Calculated properties

r²SCAN predicts that CaLa₅Te₈ (#82) has a density of 6.37 g/cm³, an energy above competing phases of 23 meV/atom, a cohesive energy of 4.71 eV/atom and a states at Fermi level of 0.59 per eV per atom.